Q: What does r2SCAN give for Au<sub>5</sub>Sc (C2/m, No. 12)?
A: The hyperbolic bandwidth is 0.00 eV and the average interband ε₂ between 800 and 2500 nm is 39.

Q: What does r2SCAN give for Mg4PdIn2 (Cmmm)?
A: The hyperbolic bandwidth is 0.00 eV and the average interband ε₂ between 800 and 2500 nm is 47.

Task: estimate the r2SCAN result for GaPt<sub>4</sub>Y<sub>2</sub>Zn<sub>3</sub> (P-4m2, No. 115).
Answer: hyperbolic bandwidth 0.00 eV and average interband ε₂ between 800 and 2500 nm 40

Task: estimate the r2SCAN result for monoclinic DyNi2B2 (C2/c, monoclinic).
Answer: hyperbolic bandwidth 0.00 eV and average interband ε₂ between 800 and 2500 nm 33

Task: estimate the r2SCAN result for La3Pt3Ga8 (C2/m).
Answer: hyperbolic bandwidth 0.00 eV and average interband ε₂ between 800 and 2500 nm 44

Q: What does r2SCAN give for RhPdIn2 (P4/mmm)?
A: The hyperbolic bandwidth is 0.00 eV and the average interband ε₂ between 800 and 2500 nm is 18.

Task: estimate the r2SCAN result for GeIr<sub>2</sub>SiY (P4/nmm, No. 129).
Answer: hyperbolic bandwidth 0.00 eV and average interband ε₂ between 800 and 2500 nm 31

Q: What does r2SCAN give for Al<sub>9</sub>SrY<sub>2</sub> (R-3m, No. 166)?
A: The hyperbolic bandwidth is 0.00 eV and the average interband ε₂ between 800 and 2500 nm is 62.